As measured, Si0.5Ge0.5 (alloy, amorphous) has an optical gap of 1.43 eV (film, hydrogenated a-Si,Ge:H, about 50 at.% Ge, magnetron sputtered, Tauc plot). With DFT-HSE06, we obtain for zinc-blende Si$_{0.5}$Ge$_{0.5}$ (+1% biaxial strain in the (001) plane, other dimensions held) a theoretical band gap of 1.05 eV.
Calculations on ordered Ta$_{0.5}$Nb$_{0.5}$N (space group P-6m2) with AM05 yield a mean atomic volume of 10.6 Å3/atom.
In experiments on unstrained BaSe (NaCl type, Fm-3m), the smallest direct gap is 3.66 eV (single crystal, 2 K, direct gap at X point). Calculations on rock-salt barium monoselenide (-0.5% biaxial strain in the (001) plane) with r²SCAN+D4 yield a theoretical direct gap E$_{g}$,dir of 2.551 eV.
Calculations on GaInB$_{2}$N$_{4}$ (space group P3m1) with PET-OMAD-S (machine-learned potential) yield a softest optical mode frequency at q = 0 (negative if unstable) of 93.93 1/cm.